At the r²SCAN level, Cu3EuNi2 in #191 shows a Drude plasma energy ħΩ_p of 4.10 eV, an rms electron group velocity at E_F of 3.02 ×10⁵ m/s, a ρλ of 12.0 ×10⁻¹⁶ Ω m², a lowest plasma frequency ω_p of 3.83 eV, a highest plasma frequency ω_p in any direction of 4.23 eV and a figure of merit ρλ along the optimal transport axis of 11.2 ×10⁻¹⁶ Ω m².